Calculated properties

Crystal & Symmetry & Theory & Result \\
\hline
TiNbSiC & P6$_{3}$mc, No. 186 & DFT-LDA & volume 12.9 Å³ per atom \\
Ag5(BF4)2F4 & P-1 & r2SCAN meta-GGA & elastic constant (C45) 3.2 GPa; elastic constant (C46) 0.0 GPa; elastic constant (C56) 0.6 GPa \\